Computed values

formula, symmetry, functional, result
intermetallic CaLaRhPt, Amm2, r²SCAN, elastic tensor component C11 108 GPa; elastic tensor component C12 60.6 GPa; elastic tensor component C13 68.0 GPa; elastic tensor component C22 106 GPa; elastic tensor component C23 51.6 GPa; elastic tensor component C33 111 GPa
intermetallic ScNiRh4Ga2, P4/mmm, r²SCAN, elastic tensor component C11 328 GPa; elastic tensor component C12 115 GPa; elastic tensor component C13 151 GPa; elastic tensor component C33 296 GPa; elastic tensor component C44 91.0 GPa; elastic tensor component C66 74.6 GPa
Sr3Rh7B2 (strontium rhodium boride), R-3m, r²SCAN, elastic tensor component C11 216 GPa; elastic tensor component C12 82.2 GPa; elastic tensor component C13 84.7 GPa; elastic tensor component C33 207 GPa; elastic tensor component C44 34.0 GPa; elastic tensor component C14 3.2 GPa
Y5Sb3S, P63/mcm, r2SCAN+rVV10, elastic tensor component C11 165 GPa; elastic tensor component C12 52.7 GPa; elastic tensor component C13 41.2 GPa; elastic tensor component C33 121 GPa; elastic tensor component C44 44.6 GPa